Electrons as charge carriers in HoAs (Fm3̄m) was studied in hybrid DFT (HSE06), where its S (900 K, doping 1e+18 cm⁻³) equals -14 μV K⁻¹, its S (900 K, doping 1e+19 cm⁻³) equals -14 μV K⁻¹, its S (900 K, doping 1e+20 cm⁻³) equals -18 μV K⁻¹ and its S (900 K, doping 1e+21 cm⁻³) equals -36 μV K⁻¹.